First-principles data

crystal & space group & functional & result \\
\hline
Ni$_{6}$RhZn & P4/mmm, tetragonal & r2SCAN & energy above the hull (EAH) 48 meV per atom; cohesive energy per atom 4.41 eV per atom; DOS at E$_{F}$ 0.73 per eV per atom; band-structure Sommerfeld coefficient γ$_{band}$ 13.76 mJ/(mol K²); ρ 9.59 g/cm³ \\
SrLaPt$_{2}$Ge$_{4}$ & Amm2, orthorhombic & r2SCAN & energy above the hull (EAH) 4 meV per atom; cohesive energy per atom 4.97 eV per atom; DOS at E$_{F}$ 0.38 per eV per atom; band-structure Sommerfeld coefficient γ$_{band}$ 7.12 mJ/(mol K²); ρ 8.78 g/cm³; formation energy per atom including spin-orbit coupling -0.890 eV per atom \\
Mg$_{4}$Ga$_{5}$Sn & P4/mmm, tetragonal & r2SCAN & energy above the hull (EAH) 132 meV per atom; cohesive energy per atom 2.47 eV per atom; DOS at E$_{F}$ 0.36 per eV per atom; band-structure Sommerfeld coefficient γ$_{band}$ 8.4 mJ/(mol K²); ρ 4.82 g/cm³; formation energy per atom including spin-orbit coupling -0.041 eV per atom \\
HfTiZn & I4mm, tetragonal & r2SCAN & energy above the hull (EAH) 15 meV per atom; cohesive energy per atom 4.35 eV per atom; DOS at E$_{F}$ 0.82 per eV per atom; band-structure Sommerfeld coefficient γ$_{band}$ 5.82 mJ/(mol K²); ρ 9.07 g/cm³; formation energy per atom including spin-orbit coupling -0.179 eV per atom \\
LaMnAlGe$_{2}$ & I$\bar{4}$m2, tetragonal & r2SCAN & energy above the hull (EAH) 0.0 meV per atom; cohesive energy per atom 4.32 eV per atom; DOS at E$_{F}$ 0.17 per eV per atom; band-structure Sommerfeld coefficient γ$_{band}$ 2.05 mJ/(mol K²); ρ 6.13 g/cm³ \\
La$_{2}$Pd$_{3}$PtAs$_{4}$ & P$\bar{4}$m2, tetragonal & r2SCAN & energy above the hull (EAH) 51 meV per atom; cohesive energy per atom 4.74 eV per atom; DOS at E$_{F}$ 0.32 per eV per atom; band-structure Sommerfeld coefficient γ$_{band}$ 7.6 mJ/(mol K²); ρ 9.19 g/cm³; formation energy per atom including spin-orbit coupling -0.996 eV per atom \\
Sr4PdAu3 & Pmm2 & r2SCAN & energy above the hull (EAH) 4 meV per atom; cohesive energy per atom 3.47 eV per atom; DOS at E$_{F}$ 0.49 per eV per atom; band-structure Sommerfeld coefficient γ$_{band}$ 9.20 mJ/(mol K²); ρ 7.51 g/cm³; formation energy per atom including spin-orbit coupling -0.772 eV per atom \\
Na$_{4}$NiCo$_{3}$O$_{8}$ & R$\bar{3}$m, rhombohedral & r²SCAN+U & energy above the hull (EAH) 10 meV per atom; DOS at E$_{F}$ 0.20 per eV per atom; band-structure Sommerfeld coefficient γ$_{band}$ 7.4 mJ/(mol K²); ρ 5.01 g/cm³ \\
Ti$_{8}$CuSn$_{2}$ & C2/m, monoclinic & r2SCAN & energy above the hull (EAH) 55 meV per atom; cohesive energy per atom 4.58 eV per atom; DOS at E$_{F}$ 0.63 per eV per atom; band-structure Sommerfeld coefficient γ$_{band}$ 16.3 mJ/(mol K²); ρ 5.92 g/cm³; formation energy per atom including spin-orbit coupling -0.227 eV per atom \\
Ti$_{4}$W$_{2}$Ge$_{5}$ & Ibam, orthorhombic & r2SCAN & energy above the hull (EAH) 52 meV per atom; cohesive energy per atom 5.36 eV per atom; DOS at E$_{F}$ 0.49 per eV per atom; band-structure Sommerfeld coefficient γ$_{band}$ 12.6 mJ/(mol K²); ρ 8.88 g/cm³; formation energy per atom including spin-orbit coupling -0.435 eV per atom \\
BaAu$_{2}$Si & Pm, monoclinic & r2SCAN & energy above the hull (EAH) 73 meV per atom; cohesive energy per atom 3.96 eV per atom; DOS at E$_{F}$ 0.22 per eV per atom; band-structure Sommerfeld coefficient γ$_{band}$ 2.08 mJ/(mol K²); ρ 8.35 g/cm³; formation energy per atom including spin-orbit coupling -0.588 eV per atom \\
YAg3In2 & C2/m & r2SCAN & energy above the hull (EAH) 32 meV per atom; cohesive energy per atom 3.20 eV per atom; DOS at E$_{F}$ 0.39 per eV per atom; band-structure Sommerfeld coefficient γ$_{band}$ 5.58 mJ/(mol K²); ρ 8.32 g/cm³ \\
AgAu$_{2}$ & Immm, orthorhombic & r2SCAN & energy above the hull (EAH) 4 meV per atom; cohesive energy per atom 3.30 eV per atom; DOS at E$_{F}$ 0.25 per eV per atom; band-structure Sommerfeld coefficient γ$_{band}$ 1.80 mJ/(mol K²); ρ 15.93 g/cm³; formation energy per atom including spin-orbit coupling -0.059 eV per atom \\
LaCu$_{2}$SnN & Cmcm, orthorhombic & r2SCAN & energy above the hull (EAH) 70 meV per atom; cohesive energy per atom 4.50 eV per atom; DOS at E$_{F}$ 0.26 per eV per atom; band-structure Sommerfeld coefficient γ$_{band}$ 3.05 mJ/(mol K²); ρ 7.53 g/cm³; formation energy per atom including spin-orbit coupling -0.542 eV per atom \\
La$_{6}$CuSb$_{2}$ & P$\bar{6}$2m, hexagonal & r²SCAN+rVV10 & energy above the hull (EAH) 37 meV per atom; cohesive energy per atom 4.63 eV per atom; DOS at E$_{F}$ 0.79 per eV per atom; band-structure Sommerfeld coefficient γ$_{band}$ 16.65 mJ/(mol K²); ρ 6.68 g/cm³; formation energy per atom including spin-orbit coupling -0.728 eV per atom \\
Sc$_{3}$Co$_{4}$P$_{4}$ & Immm, orthorhombic & r2SCAN & energy above the hull (EAH) 34 meV per atom; cohesive energy per atom 5.11 eV per atom; DOS at E$_{F}$ 0.37 per eV per atom; band-structure Sommerfeld coefficient γ$_{band}$ 9.6 mJ/(mol K²); ρ 5.71 g/cm³ \\
Hf$_{3}$NiPd$_{3}$As$_{4}$ & Pm, monoclinic & r2SCAN & energy above the hull (EAH) 15 meV per atom; cohesive energy per atom 5.14 eV per atom; DOS at E$_{F}$ 0.08 per eV per atom; band-structure Sommerfeld coefficient γ$_{band}$ 2.1 mJ/(mol K²); ρ 10.49 g/cm³; formation energy per atom including spin-orbit coupling -0.819 eV per atom \\
NiPd$_{2}$Zn$_{9}$ & P$\bar{1}$, triclinic & r2SCAN & energy above the hull (EAH) 92 meV per atom; cohesive energy per atom 2.40 eV per atom; DOS at E$_{F}$ 0.28 per eV per atom; band-structure Sommerfeld coefficient γ$_{band}$ 8.0 mJ/(mol K²); ρ 8.68 g/cm³ \\
Sc$_{2}$HfTe$_{4}$ & C2/m, monoclinic & r²SCAN+rVV10 & energy above the hull (EAH) 24 meV per atom; cohesive energy per atom 4.83 eV per atom; DOS at E$_{F}$ 0.23 per eV per atom; band-structure Sommerfeld coefficient γ$_{band}$ 3.78 mJ/(mol K²); ρ 6.64 g/cm³; formation energy per atom including spin-orbit coupling -1.233 eV per atom \\
BaAg$_{2}$Au & R$\bar{3}$m, rhombohedral & r2SCAN & energy above the hull (EAH) 108 meV per atom; cohesive energy per atom 3.13 eV per atom; DOS at E$_{F}$ 0.40 per eV per atom; band-structure Sommerfeld coefficient γ$_{band}$ 3.76 mJ/(mol K²); ρ 8.49 g/cm³; formation energy per atom including spin-orbit coupling -0.327 eV per atom \\
TaRh$_{2}$ & Cmmm, orthorhombic & r2SCAN & energy above the hull (EAH) 0.0 meV per atom; cohesive energy per atom 6.92 eV per atom; DOS at E$_{F}$ 0.40 per eV per atom; band-structure Sommerfeld coefficient γ$_{band}$ 2.85 mJ/(mol K²); ρ 14.38 g/cm³; formation energy per atom including spin-orbit coupling -0.640 eV per atom \\
CaRu2CP & Cmcm & r2SCAN & energy above the hull (EAH) 28 meV per atom; cohesive energy per atom 5.71 eV per atom; DOS at E$_{F}$ 0.41 per eV per atom; band-structure Sommerfeld coefficient γ$_{band}$ 4.80 mJ/(mol K²); ρ 6.46 g/cm³ \\
Zn$_{2}$Ga$_{5}$Sn & Immm, orthorhombic & r2SCAN & energy above the hull (EAH) 126 meV per atom; cohesive energy per atom 2.42 eV per atom; DOS at E$_{F}$ 0.35 per eV per atom; band-structure Sommerfeld coefficient γ$_{band}$ 6.56 mJ/(mol K²); ρ 6.71 g/cm³; formation energy per atom including spin-orbit coupling 0.127 eV per atom \\
Sc5PtCu4 & P4/mmm & r2SCAN & energy above the hull (EAH) 20 meV per atom; cohesive energy per atom 4.62 eV per atom; DOS at E$_{F}$ 0.60 per eV per atom; band-structure Sommerfeld coefficient γ$_{band}$ 14.1 mJ/(mol K²); ρ 6.54 g/cm³; formation energy per atom including spin-orbit coupling -0.478 eV per atom \\
Ti$_{8}$VSb$_{2}$ & Immm, orthorhombic & r2SCAN & energy above the hull (EAH) 79 meV per atom; cohesive energy per atom 4.54 eV per atom; DOS at E$_{F}$ 0.71 per eV per atom; band-structure Sommerfeld coefficient γ$_{band}$ 18.5 mJ/(mol K²); ρ 5.82 g/cm³; formation energy per atom including spin-orbit coupling -0.244 eV per atom \\
SrMg$_{3}$Pd$_{2}$ & P6/mmm, hexagonal & r2SCAN & energy above the hull (EAH) 10 meV per atom; cohesive energy per atom 3.05 eV per atom; DOS at E$_{F}$ 0.50 per eV per atom; band-structure Sommerfeld coefficient γ$_{band}$ 7.02 mJ/(mol K²); ρ 4.71 g/cm³ \\
Sr$_{5}$Cu$_{4}$ & P6$_{3}$/mcm, hexagonal & r2SCAN & energy above the hull (EAH) 207 meV per atom; cohesive energy per atom 2.59 eV per atom; DOS at E$_{F}$ 0.73 per eV per atom; band-structure Sommerfeld coefficient γ$_{band}$ 15.57 mJ/(mol K²); ρ 4.13 g/cm³ \\
SrZn$_{12}$ & I4/mmm, tetragonal & r2SCAN & energy above the hull (EAH) 81 meV per atom; cohesive energy per atom 1.64 eV per atom; DOS at E$_{F}$ 0.22 per eV per atom; band-structure Sommerfeld coefficient γ$_{band}$ 6.8 mJ/(mol K²); ρ 7.02 g/cm³ \\
YPd4CuSn2 & R-3m & r2SCAN & energy above the hull (EAH) 59 meV per atom; cohesive energy per atom 4.46 eV per atom; DOS at E$_{F}$ 0.43 per eV per atom; band-structure Sommerfeld coefficient γ$_{band}$ 8.00 mJ/(mol K²); ρ 9.62 g/cm³; formation energy per atom including spin-orbit coupling -0.590 eV per atom \\
Pd6Ga2P & P-62m & r2SCAN & energy above the hull (EAH) 0.0 meV per atom; cohesive energy per atom 4.36 eV per atom; DOS at E$_{F}$ 0.33 per eV per atom; band-structure Sommerfeld coefficient γ$_{band}$ 7.11 mJ/(mol K²); ρ 10.26 g/cm³ \\
Ba$_{2}$SnAs$_{2}$ & P4/mbm, tetragonal & r²SCAN+rVV10 & energy above the hull (EAH) 112 meV per atom; cohesive energy per atom 3.81 eV per atom; DOS at E$_{F}$ 0.49 per eV per atom; band-structure Sommerfeld coefficient γ$_{band}$ 5.75 mJ/(mol K²); ρ 5.90 g/cm³; formation energy per atom including spin-orbit coupling -1.001 eV per atom \\
V$_{6}$RhIr & Pm$\bar{3}$, cubic & r2SCAN & energy above the hull (EAH) 1 meV per atom; cohesive energy per atom 5.54 eV per atom; DOS at E$_{F}$ 0.48 per eV per atom; band-structure Sommerfeld coefficient γ$_{band}$ 9.04 mJ/(mol K²); ρ 9.30 g/cm³; formation energy per atom including spin-orbit coupling -0.468 eV per atom \\